First-principles data

We ran DFT (r2SCAN) on intermetallic La$_2$MnPt$_3$Ga$_4$ in P$\bar{4}$m2, tetragonal and found that its C11 is 142 GPa, its C12 is 92.8 GPa, its C13 is 99.3 GPa, its C33 is 154 GPa, its C44 is 45.4 GPa and its C66 is 20.5 GPa. We ran r2SCAN+rVV10 on C11H7Co2N3O7 in P-1 and found that its C45 is -4.9 GPa, its C46 is -5.6 GPa and its C56 is 3.7 GPa. When intermetallic NbCo$_6$Ga$_5$ in Cmmm, orthorhombic is calculated with DFT (r2SCAN), the C44 is 102 GPa, the C55 is 111 GPa and the C66 is 54.7 GPa. We ran r2SCAN+U on CaCo$_2$O$_4$ (calcium cobalt oxide) in Pnma, orthorhombic and found that its C44 is 154 GPa, its C55 is 116 GPa and its C66 is 122 GPa. When C5H5AgN2O2 in P21/c is calculated with r2SCAN+rVV10, the C46 is -1.4 GPa. When CdXeF$_{10}$B$_2$ in P2$_1$/c, monoclinic is calculated with r2SCAN+rVV10, the C11 is 32.2 GPa, the C12 is 19.5 GPa, the C13 is 16.6 GPa, the C22 is 63.2 GPa, the C23 is 20.1 GPa and the C33 is 36.9 GPa. When Rb$_2$BiMoO$_8$P in Ibca, orthorhombic is calculated with DFT (r2SCAN), the C11 is 109 GPa, the C12 is 38.1 GPa, the C13 is 22.6 GPa, the C22 is 112 GPa, the C23 is 21.8 GPa and the C33 is 79.5 GPa. We ran r2SCAN+rVV10 on C$_{17}$H$_{19}$NO$_2$ in P2$_1$, monoclinic and found that its C11 is 16.7 GPa, its C12 is 9.1 GPa, its C13 is 8.9 GPa, its C22 is 17.3 GPa, its C23 is 9.3 GPa and its C33 is 19.3 GPa. When Ba$_5$SiO$_4$Cl$_6$ in C2/c, monoclinic is calculated with DFT (r2SCAN), the C44 is 22.2 GPa, the C55 is 18.0 GPa, the C66 is 14.6 GPa, the C15 is -0.6 GPa, the C25 is -6.1 GPa and the C35 is -0.9 GPa. When Li$_4$Pt$_3$Si (lithium platinum silicide) in R32, rhombohedral is calculated with DFT (r2SCAN), the C11 is 128 GPa, the C12 is 62.7 GPa, the C13 is 61.9 GPa, the C33 is 273 GPa, the C44 is 34.4 GPa and the C14 is 8.6 GPa. We ran r2SCAN+rVV10 on KCu$_2$TaSe$_4$ (potassium copper tantalum selenide) in Ama2, orthorhombic and found that its C44 is 9.7 GPa, its C55 is 9.5 GPa and its C66 is 7.5 GPa. We ran DFT (r2SCAN) on AgMo$_6$S$_8$ (silver molybdenum sulfide) in R$\bar{3}$, rhombohedral and found that its C15 is 3.6 GPa. We ran r2SCAN+rVV10 on C10H6N2S2 in C2/c and found that its C46 is -3.0 GPa. When AgZnInF$_6$ (silver zinc indium fluoride) in P$\bar{3}$1c, trigonal is calculated with DFT (r2SCAN), the C11 is 106 GPa, the C12 is 69.9 GPa, the C13 is 38.7 GPa, the C33 is 41.1 GPa, the C44 is 13.4 GPa and the C15 is 5.4 GPa. When Ca$_2$ZnBiAs (calcium zinc bismuth arsenide) in P2$_1$/m, monoclinic is calculated with r2SCAN+rVV10, the C44 is 24.2 GPa, the C55 is 9.5 GPa, the C66 is 26.6 GPa, the C15 is 9.2 GPa, the C25 is 0.6 GPa and the C35 is -1.1 GPa. We ran r2SCAN+rVV10 on SrS2 in C2/c and found that its C44 is 33.4 GPa, its C55 is 15.8 GPa, its C66 is 21.8 GPa, its C15 is 0.0 GPa, its C25 is 5.7 GPa and its C35 is 2.1 GPa.